Calculated properties

[r2SCAN+D3(BJ)] C28H22O2S4 (P21/c, #14), pressure: 1.5 GPa: longest distance from H to its first shell of neighbours = 1.089 Å